{"formula": "CaSbO2Cl", "sg": "Cmcm, #63", "xc": "r²SCAN", "distance to the next valence band [eV]": 0.59}
{"formula": "CsTlF2", "sg": "C2/m, #12", "xc": "r²SCAN", "energy of formation [eV per atom]": -2.36}
{"formula": "Bi2GeSe4", "sg": "R-3m, #166", "case": "holes", "xc": "r2SCAN with spin–orbit coupling", "remark": "The undoped crystal's own electrons and holes change the coefficient by 10 μV/K or more up to 10¹⁹ per cm³ at 600 K and up to 10²⁰ at 900 K, and the second set's often at heavier doping and lower temperature too. Those values hang on the gap, and on giving electrons and holes the same relaxation time. r2SCAN usually makes a gap too narrow. HSE06 gives these bands a gap of 0.33 eV", "Seebeck coefficient at 300 K (doping 1e+18 per cm³) [μV/K]": 375, "Seebeck coefficient at 300 K (doping 1e+19 per cm³) [μV/K]": 236, "Seebeck coefficient at 300 K (doping 1e+20 per cm³) [μV/K]": 158, "Seebeck coefficient at 300 K (doping 1e+21 per cm³) [μV/K]": 73}
{"formula": "TiCu2Ga5", "sg": "I4/mmm, #139", "case": "-0.5% (001) biaxial strain", "xc": "PET-OMAD-S (machine-learned potential)", "volume [Å³ per atom]": 14.1}